r2SCAN run on Sn2SiGe3 in P3m1 finished: volume of the unit cell = 314.8 Å³, number of atoms in the cell = 12, volume per atom = 26.23 Å³
PET-OMAD-S (machine-learned potential) run on TiAg2Sb in P4/mmm finished: conventional cell volume = 71.97 Å³, number of formula units Z = 1, volume per atom = 17.99 Å³
PET-OMAD-S (machine-learned potential) run on SrCaAuBi in F-43m finished: unit cell volume = 450.9 Å³, number of formula units Z = 4
SevenNet-l3i5 (machine-learned potential) run on Fe4CoSb4 in I4/m finished: cell volume V = 321.5 Å³, number of formula units Z = 2
r2SCAN+rVV10 run on Pd2AuIn in P4/mmm finished: cell volume V = 65.45 Å³, number of atoms in the cell = 4
r2SCAN run on CsNaO2 in P6_3/mmc finished: unit cell volume (8 atoms) = 150.0 Å³
PBE run on WHfSi2 in Pmc2_1 finished: cell volume = 125.7 Å³, number of atoms in the cell = 8
r2SCAN run on Cu2SiTe3 in Imm2 finished: cell volume = 311.9 Å³, number of atoms in the cell = 12
PET-MAD-S 1.6 (machine-learned potential) run on La4SbSe3 in Pmmm finished: cell volume (Z = 1) = 239.7 Å³
r2SCAN run on NbMnC in P-62m finished: volume of the unit cell (Z = 3) = 93.64 Å³, volume per atom = 10.40 Å³
PBEsol run on HgPbSe2 in Pmc2_1 finished: volume of the unit cell = 257.3 Å³, number of formula units Z = 2, volume per atom = 32.16 Å³
PET-OMat-S (machine-learned potential) run on RbMg4Sb3 in P4/mmm finished: volume of the unit cell = 256.2 Å³, number of formula units Z = 1